Calculated properties

formula & symmetry & theory & remark & magnetic moment [μB/formula unit] \\
\hline
Mo4 Te3 & No. 11 & r²SCAN+rVV10 & - & 0.00 \\
Bi2 Fe1 O6 Ru1 & No. 123 & DFT-HSE06 & another spin order may be lower & 6.25 \\
Na4RhH4F & I4/m & DFT-r2SCAN & - & 0.00 \\
Cl6 Hg1 Mn1 Na1 & No. 15 & r²SCAN+U+rVV10 & - & 0.00 \\
ScNb5Ga2Si2 & Amm2 & DFT-r2SCAN & - & 0.00 \\
Co1 Pd7 & No. 139 & DFT (LDA) & not the ground state & 0.00 \\
Ba2 O6 Ta1 Ti1 & No. 123 & DFT-PBE & - & 0.24 \\
F12 Hg4 K3 & No. 6 & r²SCAN+rVV10 & - & 0.00 \\
dicopper tin trisulfide & No. 5 & r²SCAN+rVV10 & - & 0.00 \\
Be1 S5 Sr2 U1 & No. 36 & DFT-r2SCAN & - & 0.00 \\
In4 K14 O13 & No. 14 & r²SCAN+rVV10 & - & 0.00 \\
Tl2UO4 & Cmce & r²SCAN+rVV10 & - & 0.00 \\
B2 Ir3 Nd1 & No. 191 & DFT-PBEsol & 4f moments left out & 0.00 \\
Ag3 O8 Rh4 & No. 166 & DFT-r2SCAN & - & 0.00 \\
RhPd3 & Pmmm & vdW-DF-cx & doubtful; another spin order may be lower & 0.74 \\
Ba1 O6 Pd1 Se2 & No. 15 & DFT-HSE06 & - & 0.00 \\
C8 Hf2 In1 Sb1 Zr7 & No. 156 & DFT-r2SCAN & - & 0.00 \\
Cr2 H1 N2 Ti1 & No. 164 & DFT-r2SCAN & - & 0.00 \\
FeCo4Pt & P6/mmm & DFT-PBEsol & - & 9.71 \\
In1 O6 Y3 & No. 1 & DFT-r2SCAN & - & 0.00 \\
Al2 Ra3 Si2 & No. 71 & DFT-r2SCAN & - & 0.00 \\
As1 Ce1 Rh1 & No. 62 & AM05 & - & 0.00 \\
ullmannite-type BiIrSe & - & DFT-r2SCAN & - & 0.00 \\
Br1 Hf1 & No. 166 & rev-vdW-DF2 & - & 0.00 \\
VInO3 & R3c & HSEsol & - & 2.0 \\
Ta2Te2Se & P21/m & DFT-r2SCAN & - & 0.00 \\
Cl1 H1 In1 N1 & No. 31 & HSE06+D3 & - & 0.00 \\
Ga1 Li1 Rh6 & No. 65 & DFT-PBE & - & 0.00 \\
Mo1 P4 Ta1 Ti2 & No. 25 & DFT (LDA) & - & 0.22 \\
Lu2 Mo1 O6 & No. 15 & DFT-r2SCAN & - & 0.00 \\
As1 Bi1 In2 & No. 122 & r²SCAN+rVV10 & - & 0.00 \\
Mn2GeI6 & C2/m & r²SCAN+rVV10 & another spin order may be lower & 10.00 \\